Simulation summary

crystal; symmetry; system; method; adsorption energy of whole H2 in r2SCAN [eV]
MnTa2O6; P42/mnm; (110) surface; r2SCAN; -0.23